Simulation summary

crystal; symmetry; method; magnetic moment [μB per atom]
AsCl5; Pmmn; r2SCANh; 0.00
FeWO4; P2/c; PBE; 0.67
AgBiC2O6; R-3; r2SCAN+rVV10; 0.00
NiMnH2F6; P2_1/c; r2SCAN+U; 0.30